DFT results

At the HSE06 level, a v(Ga)-Be(Ga) pair in cubic gallium arsenide (remark: Be_Ga–v_Ga(0) can rearrange into a lower defect; the host may rearrange around Be_Ga–v_Ga(0); Be_Ga–v_Ga can rearrange into a lower defect; shallow levels aren't counted) shows a max. stable charge state of 0 e.

At the r2SCAN+rVV10 level, monoclinic C10H8CdCl2I2N2 [P2_1/c] shows a ΔEf of -0.12 eV per atom.

At the r²SCAN level, orthorhombic Ca3YNP2 [Immm] shows a bulk modulus B0 of 73 GPa.

At the r²SCAN level, tetragonal Y5GaSi2 [I4/mcm] shows a ρλ figure of merit along the worst transport axis of 49.3 ×10⁻¹⁶ Ω m² and a current spin polarization of -11 %.

According to r²SCAN, tetragonal Ca2La2Ru [P4/mmm] has a bulk modulus B0 of 36 GPa.

At the HSE06 level, orthorhombic FeAs2O [Pmc2_1] shows a calculated monolayer band gap of 2.10 eV.

At the r²SCAN level, orthorhombic Ca2Au3In4 [Pnma] shows a ΔEf of -0.63 eV per atom.

According to r2SCAN shifted to the HSE06 gap, orthorhombic TlNbB2O6 [Pna2_1] has a lowest photon energy with direct absorption coefficient α_dir ≥ 1 μm⁻¹ of 4.94 eV, a calculated absorption edge offset above Eg of 0.14 eV, a lowest photon energy with direct absorption coefficient α_dir ≥ 10 μm⁻¹ of 5.33 eV, a direct contribution to the absorption coefficient at 589 nm of 0.00 per μm and a photovoltaic efficiency limit of a 0.5 μm film from direct optical transitions of 0.0 %.